Q: What does the study of a defect in HSE06 (with r²SCAN's lattice and size correction) give for the point defect P_Si in CdBeSi₂N₄ (I4̄)?
A: The ionisation energy of the P donor (E_CBM − ED) from HSE06 is 0.42 eV, the EA − E_VBM of the defect (HSE06) is 3.98 eV and the distance of the deepest charge transition level from the closer band edge, calculated with HSE06 is 0.42 eV.